Simulation summary

We ran PBEsol+DMFT on Pt$_{3}$Mo in Pm$\bar{3}$m (+1.5% (001) biaxial strain) and found that its largest lasting moment of a d shell in the paramagnet is 0.798 μB, its largest instantaneous moment of a d shell is 1.977 μB and its mass enhancement of the quasiparticles is 1.397.

When RuGa2Al6 in P-62m is calculated with PBEsol+DMFT, the largest lasting moment of a d shell in the paramagnet is 0.053 μB, the largest instantaneous moment of a d shell is 1.372 μB and the mass enhancement of the quasiparticles is 1.026.

When Cu$_{3}$BaO$_{4}$ in Cmmm is calculated with PBEsol+DMFT, the largest lasting moment of a d shell in the paramagnet is 0.459 μB and the largest instantaneous moment of a d shell is 0.909 μB.

When SnCo$_{2}$Mn in Fm$\bar{3}$m is calculated with PBEsol+DMFT, the largest lasting moment of a d shell in the paramagnet is 3.562 μB and the largest instantaneous moment of a d shell is 3.710 μB.

When TiTa$_{3}$N$_{2}$ in P3m1 is calculated with PBEsol+DMFT, the largest lasting moment of a d shell in the paramagnet is 0.043 μB, the largest instantaneous moment of a d shell is 1.488 μB and the mass enhancement of the quasiparticles is 1.040.

When VCuAl in I4mm is calculated with PBEsol+DMFT, the largest lasting moment of a d shell in the paramagnet is 0.358 μB and the largest instantaneous moment of a d shell is 1.946 μB.

We ran PBEsol+DMFT on SrYMg4Co2 in Amm2 and found that its largest lasting moment of a d shell in the paramagnet is 0.466 μB, its largest instantaneous moment of a d shell is 1.357 μB and its mass enhancement of the quasiparticles is 1.473.

When A15 Fe (+1.2% (001) biaxial strain) is calculated with PBEsol+DMFT, the largest lasting moment of a d shell in the paramagnet is 1.949 μB and the largest instantaneous moment of a d shell is 2.458 μB.

When La2NiPtGa4Al8 in I4/mmm is calculated with PBEsol+DMFT, the largest lasting moment of a d shell in the paramagnet is 0.012 μB, the largest instantaneous moment of a d shell is 0.941 μB and the mass enhancement of the quasiparticles is 1.006.

We ran PBEsol+DMFT on Mn$_{3}$Nb$_{2}$Ti in P4/mmm (+0.5% [100] uniaxial strain) and found that its largest lasting moment of a d shell in the paramagnet is 0.284 μB, its largest instantaneous moment of a d shell is 1.887 μB and its mass enhancement of the quasiparticles is 1.357.

When PdPtNi6 in P-3m1 (2 + 2 superlattice) is calculated with PBEsol+DMFT, the largest lasting moment of a d shell in the paramagnet is 0.439 μB, the largest instantaneous moment of a d shell is 1.054 μB and the mass enhancement of the quasiparticles is 2.393.

We ran PBEsol+DMFT on CrRu2Rh6 in C2/m (+2.4% biaxial strain in the (001) plane) and found that its largest lasting moment of a d shell in the paramagnet is 0.558 μB, its largest instantaneous moment of a d shell is 2.215 μB and its mass enhancement of the quasiparticles is 1.265.

When CuPtCo in I4mm is calculated with PBEsol+DMFT, the largest lasting moment of a d shell in the paramagnet is 1.526 μB, the largest instantaneous moment of a d shell is 1.836 μB and the mass enhancement of the quasiparticles is 5.507.

When Nb substituting for Ta in HfZrTaS6 in P3m1 (1 in 4) is calculated with PBEsol+DMFT, the largest lasting moment of a d shell in the paramagnet is 0.409 μB and the largest instantaneous moment of a d shell is 1.736 μB.

When a neutral Sc-on-Ni antisite defect in AlNiScO$_{4}$ in Imma (28 atoms per supercell) is calculated with PBEsol+DMFT (remark: not the ground state), the largest lasting moment of a d shell in the paramagnet is 1.900 μB and the largest instantaneous moment of a d shell is 1.940 μB.

We ran PBEsol+DMFT on Nb$_{2}$CoLaO$_{7}$Br in P4/mmm and found that its largest lasting moment of a d shell in the paramagnet is 2.838 μB and its largest instantaneous moment of a d shell is 2.874 μB.